Simulation summary

Task: estimate the Stillinger-Weber (force field) result for orthorhombic ordered Cd0.5Zn0.5Se in Pmn2_1, orthorhombic.
Answer: unit-cell volume 200.7 Å³, number of atoms in the cell 8 and volume per atom 25.09 Å³

Q: What does optPBE-vdW give for hexagonal Cu3Zn in P6_3/mmc, hexagonal?
A: The cell volume V is 101.4 Å³ and the number of formula units Z is 2.

Q: What does r2SCAN+rVV10 give for rhombohedral TiSbTe2 in R-3m, rhombohedral?
A: The unit cell volume (hexagonal axes) is 691.7 Å³ and the number of atoms in the cell is 24.

Task: estimate the GGA-PBE result for monoclinic W4Ir4B in C2/m, monoclinic.
Answer: unit cell volume 257.9 Å³ and number of formula units Z 2

Task: estimate the PW91 result for monoclinic Ti2AlSi2Ge in C2, monoclinic.
Answer: conventional cell volume (12 atoms) 183.9 Å³

Q: What does r²SCAN give for Ca3Fe4Sn13 in Pm-3n?
A: The conventional cell volume is 924.4 Å³, the number of formula units Z is 2 and the volume per atom is 23.11 Å³.

Q: What does revTPSS give for rhombohedral ScGa2AlO6 in R3, rhombohedral?
A: The unit cell volume (hexagonal axes) is 301.8 Å³ and the number of atoms in the cell is 30.

Q: What does r²SCAN give for orthorhombic LaCo10Ga3 in Fmm2, orthorhombic?
A: The unit-cell volume is 1486 Å³, the number of atoms in the cell is 112 and the volume per atom is 13.27 Å³.

Task: estimate the r²SCAN result for Ba5PtTi24O54 in Pmm2.
Answer: unit-cell volume 1041 Å³ and number of atoms in the cell 84

Task: estimate the r2SCAN+rVV10 result for hexagonal potassium magnesium chloride in P6_3/mmc, hexagonal.
Answer: cell volume 248.5 Å³ and number of formula units Z 2

Task: estimate the GGA-PBEsol result for trigonal Cd3Mg3S5Te in P3m1, trigonal.
Answer: volume of the unit cell 300.2 Å³ and number of formula units Z 1

Q: What does HISS give for orthorhombic Pt4AgCu5 in Pmmm, orthorhombic?
A: The conventional cell volume (10 atoms) is 138.3 Å³.

Q: What does r2SCAN+rVV10 give for orthorhombic Ta2MoBAs in Cmcm, orthorhombic?
A: The conventional cell volume (20 atoms) is 292.2 Å³.

Task: estimate the GGA-PBEsol result for tetragonal NbPt in P4/mmm, tetragonal.
Answer: volume of the conventional unit cell 31.67 Å³ and number of formula units Z 1

Task: estimate the r²SCAN result for orthorhombic LaPr2N3 in Immm, orthorhombic.
Answer: unit cell volume 216.5 Å³ and number of formula units Z 2

Task: estimate the GGA-PBE result for hexagonal InAlN2 in P-6m2, hexagonal.
Answer: cell volume V 51.89 Å³, number of formula units Z 1 and volume per atom 12.97 Å³

Q: What does r²SCAN give for monoclinic Hg2SnCl6 in C2/m, monoclinic?
A: The unit cell volume is 498.1 Å³, the number of formula units Z is 2 and the volume per atom is 27.67 Å³.

Task: estimate the r²SCAN result for tetragonal Mn6IrNiN2 in P4/mmm, tetragonal.
Answer: conventional cell volume 101.2 Å³, number of atoms in the cell 10 and volume per atom 10.12 Å³

Task: estimate the HSE result for tetragonal MgAu2S4 in I4_1/a, tetragonal.
Answer: volume of the unit cell 539.4 Å³ and number of formula units Z 4

Task: estimate the r²SCAN result for orthorhombic Mo2IrCo5 in Amm2, orthorhombic.
Answer: unit cell volume (16 atoms) 192.6 Å³

Task: estimate the r2SCAN+rVV10 result for Na2BaS4 in I4/mcm.
Answer: unit cell volume 683.5 Å³ and number of atoms in the cell 28

Task: estimate the r²SCAN result for trigonal Ca2PdAu3In2 in P3m1, trigonal.
Answer: unit cell volume 174.4 Å³, number of formula units Z 1 and volume per atom 21.80 Å³

Task: estimate the rev-vdW-DF2 result for orthorhombic nitrogen dioxide in C222_1, orthorhombic.
Answer: unit-cell volume (24 atoms) 320.4 Å³ and volume per atom 13.35 Å³

Q: What does r²SCAN give for orthorhombic CsRbLi2Zn2O4 in C222, orthorhombic?
A: The volume of the unit cell (20 atoms) is 292.4 Å³.